{"formula": "natisite-type lithium titanium silicate", "xc": "r²SCAN", "ΔHf [eV atom⁻¹]": -2.95}
{"formula": "AlZn4Ba2Si3", "sg": "P-4m2", "xc": "r²SCAN", "⟨V_Bader⟩(Ba) [Å^3]": 24.8, "⟨V_Bader⟩(Zn) [Å^3]": 17.6, "⟨V_Bader⟩(Al) [Å^3]": 17.1, "⟨V_Bader⟩(Si) [Å^3]": 23.6}
{"formula": "Fe14ZnGe", "sg": "Cmmm", "xc": "r²SCAN", "magnetic moment per atom [μ_B/atom]": 2.28}
{"formula": "CdCu2SiTeS3", "sg": "Cm", "xc": "r²SCAN", "principal EFG component Vzz at the Si site [×10²¹ V/m²]": -0.28, "quadrupole asymmetry parameter for silicon": 0.67, "principal EFG component Vzz at the Te site [×10²¹ V/m²]": 37.4, "quadrupole asymmetry parameter for tellurium": 0.51}
{"formula": "CoZrGe", "sg": "Pnma", "xc": "r²SCAN", "ΔHf [eV atom⁻¹]": -0.68}
{"formula": "FeMg3Si2O8", "sg": "P2_1/c", "xc": "r2SCAN+U", "occupation n_3d per Fe atom": 6.2, "Fe 3d-band center vs. VBM (occupied states) [eV]": -3.22, "occupation n_3p per Si atom": 0.9, "Si 3p-band center vs. VBM (occupied states) [eV]": -5.77, "occupation n_2p per O atom": 5.3, "O 2p-band center vs. VBM (occupied states) [eV]": -4.18}
{"formula": "Hf6ON2", "sg": "P-31m", "xc": "r²SCAN", "resistivity × MFP, worst axis [×10⁻¹⁶ Ω m²]": 20.1}
{"formula": "TaTiNb4Si4", "sg": "P4/m", "xc": "r²SCAN", "lowest q = 0 optical phonon frequency ν_opt (minus sign if imaginary) [cm-1]": 109.5}
{"formula": "AlY6S4", "sg": "Cmcm", "xc": "r²SCAN", "width of the hyperbolic frequency range [eV]": 0.00, "average interband contribution to Im(ε) in the 800–2500 nm range": 31}
{"formula": "ZrNbSb", "sg": "I4/mmm", "xc": "Meep, on r2SCAN", "wire-grid polarizer extinction ratio at 365 nm [dB]": 23.2, "wire-grid polarizer transmittance at 365 nm [%]": 66}
{"formula": "C8H8N2O2", "sg": "P-1", "xc": "r2SCAN+rVV10", "⟨V_Bader⟩(C) [Å^3]": 9.8, "⟨V_Bader⟩(H) [Å^3]": 5.9, "⟨V_Bader⟩(O) [Å^3]": 15.4, "⟨V_Bader⟩(N) [Å^3]": 7.9}
{"formula": "In16PbSe7S16", "sg": "P1", "xc": "HSEsol", "calculated band-gap energy [eV]": 2.03}
{"formula": "lithium aluminum disulfide", "sg": "R-3m", "case": "with the lattice vectors of LiRhS2", "xc": "HSE06+BSE", "BSE refractive index at 589 nm": 2.558}
{"formula": "WS2", "sg": "P63/mmc", "case": "Cl migration by the interstitial mechanism, bulk 2H, charge +1", "xc": "HSE06", "2D migration barrier in the (0 0 1) plane [eV]": 0.04}
{"formula": "diamond cubic Si", "sg": "Fd-3m", "case": "Bi on Si's site next to Ga on Si's site", "xc": "HSE06", "remark": "shallow levels aren't counted", "stable charge state for all Fermi levels in the gap [e]": 0}
{"formula": "(11-2) Pt2PdF9 surface", "sg": "C2", "case": "top layer PtF, then F, from the bulk band edges", "xc": "HSE06", "conduction band minimum below the vacuum level [eV]": 7.69}
{"formula": "(100) AuTc5Zr6 surface", "sg": "Immm", "xc": "r²SCAN", "surface energy σ [J m-2]": 2.28}
{"formula": "Mo2S2SeTe", "sg": "Cm", "case": "(100) in-plane biaxial strain of +1%", "xc": "r2SCAN+D3(BJ)", "volume [Å³/atom]": 20.5}
{"formula": "CaCd4F10", "sg": "I4/mmm", "xc": "r²SCAN", "nearest-neighbour bond length d(Cd–F) [Å]": 2.33, "nearest-neighbour bond length d(Ca–F) [Å]": 2.34}
{"formula": "(10-12) Bi2Mg2Sr surface", "sg": "P-3m1", "xc": "r²SCAN", "surface energy σ [J m-2]": 0.56}
{"formula": "Bi3LiO4Cl2", "sg": "Amm2", "xc": "r²SCAN", "size of the O NMR quadrupolar coupling CQ [MHz]": 3.62, "highest ν_NQR(O) [MHz]": 1.08}
{"formula": "CaMgCl4", "sg": "P2/m", "xc": "HSE06", "calculated band-gap energy [eV]": 6.37}
{"formula": "CaKSb", "sg": "P4/nmm", "xc": "mBJ", "me* [m_0]": 0.87}
{"formula": "GaNi3Mg2", "sg": "P6_3/mmc", "xc": "r²SCAN", "calculated band-gap energy [eV]": 0.00}